Crystal, Space group, Case, Method, Remark, Result
K2Se2 (potassium diselenide), P-62m, -, r2SCAN + spin-orbit coupling, "The undoped crystal's own electrons and holes change the coefficient by 10 μV/K or more up to 10¹⁹ per cm³ at 900 K, and the second set's often at heavier doping and lower temperature too. Those values, of which some even have their sign reversed, hang on the gap, and on giving electrons and holes the same relaxation time. r2SCAN usually makes a gap too narrow. HSE06 gives these bands a gap of 1.54 eV", undoped Seebeck coefficient with scattering by density of states (600 K) -703 μV/K; undoped Seebeck coefficient with scattering by density of states (900 K) -528 μV/K
Ca-Ni-Sn compound Ca2NiSn6, Amm2, -, r2SCAN, -, "electrons per atom (filled shells, Ni 3d) 9.0; band centre from the Fermi level (filled shells, Ni 3d) -1.84 eV; electrons per atom (filled shells, Sn 5s) 1.5; band centre from the Fermi level (filled shells, Sn 5s) -7.18 eV; electrons per atom (filled shells, Sn 5p) 2.9; band centre from the Fermi level (filled shells, Sn 5p) -2.58 eV"
a-Zn0.8Ta0.2O1.3/single-layer WS2 stack, -, -, r2SCAN, a learned potential made the glass; this method failed its lab check, insulator density 6.205 g/cm³; insulator's optical permittivity 3.961
Mn-Co-Ru compound Mn6CoRu5, Immm, -, r2SCAN, -, field gradient Vzz (Co) 0.69 ×10²¹ V/m²; field gradient's asymmetry (Co) 0.81; quadrupole coupling size (Co) 6.96 MHz; highest NQR line (Co) 1.39 MHz
Mg2Pt6B, Fm-3m, "neutral Mg vacancy, Mg-rich", r2SCAN, -, formation energy 3.71 eV
thallium iron technetium oxide (TlFeTc2O8), P-1, -, r2SCAN+U, -, states at Fermi level with spin-orbit coupling 0.28 per eV per atom
lanthanum aluminum silicide (La3Al2Si2), Immm, -, r2SCAN, -, formation energy -0.72 eV/atom
Pm5Re2O12, C2/m, -, r2SCAN, -, hole mass (at 6° from a) 2.4 m_e; hole mass (along b) 7.8 m_e; hole mass (at 6° from the normal to the ab plane) 17 m_e
Ag-Au compound Ag2Au3, I4/mmm, -, r2SCAN, -, shear modulus 25.9 GPa; Young's modulus 73.1 GPa; Poisson ratio 0.41; density 15.4 g/cm³; hydrostatic bulk modulus 133 GPa; universal anisotropy index 0.85
hafnium titanium sulfide (HfTi2S6), P-31m, -, r2SCAN+rVV10, -, hydrostatic bulk modulus 31.9 GPa
SrY2Si3O10, P-1, "Sr on the Y site (Sr_Y), 2i position, fractional coordinates 0.36, 0.75, 0.99", HSE06, further charges may be stable, transition level above valence band (+1/0) 0.68 eV; transition level below conduction band (+1/0) 6.13 eV; transition level above valence band (0/-1) 0.75 eV; transition level below conduction band (0/-1) 6.06 eV
La-Ta-Sn compound LaTaSn, P4/nmm, -, r2SCAN, "metallic, and in good metals electrons carry most of the heat", bulk over shear modulus 2.07; longitudinal sound speed 3.78 km/s; transverse sound speed 2.05 km/s; mean sound speed 2.28 km/s; Debye temperature 228 K; minimum lattice thermal conductivity 0.49 W/(m K)
Sc-In-Ga-Al compound ScInGaAl, Pmmm, -, AM05, -, formation energy -0.42 eV/atom
sodium barium bismuth antimonide (Na2Ba2BiSb), P-4m2, -, PET-MAD-S 1.6 (machine-learned potential), -, lowest optical phonon at the zone centre (negative if imaginary) 26.05 cm⁻¹
V-Rh-Zn compound V2Rh9Zn, P4/mmm, -, r2SCAN, -, absorption of a small sphere in water (400 to 700 nm) 6.4 μm²/μm³; absorption of a small sphere in water (700 to 1350 nm) 2.0 μm²/μm³
rubidium lithium strontium chloride (RbLiSrCl4), P21/m, -, r2SCAN+rVV10 shifted to the HSE06 gap, -, refractive index at 589 nm (along b) 1.65; refractive index at 589 nm (nearly perpendicular to the bc plane) 1.66; refractive index at 589 nm (at 6° from c) 1.67
Ba4SnF10, I4/m, -, r2SCAN, has imaginary modes, most imaginary phonon frequency -93 cm-1; highest phonon frequency 341 cm-1; highest longitudinal phonon frequency at gamma 341 cm-1
Zr-Rh-Cu compound Zr4Rh3Cu, Pmmm, -, r2SCAN, -, interband ε2 (0.5 eV) 51; interband ε2 (0.75 eV) 51; interband ε2 (1 eV) 43; interband ε2 (1.25 eV) 31; interband ε2 (1.5 eV) 22; interband ε2 (2 eV) 11
Sc-Hf-Zr compound Sc3HfZr2, Pmmn, -, r2SCAN, "metallic, and in good metals electrons carry most of the heat", bulk over shear modulus 2.40; longitudinal sound speed 4.33 km/s; transverse sound speed 2.24 km/s; mean sound speed 2.51 km/s; Debye temperature 259 K; minimum lattice thermal conductivity 0.59 W/(m K)
MoPd4, I4/m, -, HSE12s, -, density of states within about 0.4 eV of the Fermi level 0.589 states/eV per atom
calcium tantalum oxide (Ca4Ta2O9), P21/c, "Ti-on-Ta substitution (Ti_Ta), atomic position 4e: 0.33, 0.51, 0.16", r2SCAN with HSE06 band edges, -, emission width at 300 K (electron capture at charge 0) 0.76 eV
Na2HfGeSe4, P2/m, -, HSE06, -, calculated least direct gap 1.05 eV; calculated band gap with spin-orbit coupling 0.92 eV; calculated least direct gap with spin-orbit coupling 1.04 eV
C15H11NS, Cmc21, -, r2SCAN+rVV10, -, distance to the next valence band 0.36 eV
Rh-Pt-Cu compound RhPt6Cu5, Immm, -, r2SCAN, -, interband ε2 (3 eV) 12; interband ε2 (5 eV) 4.7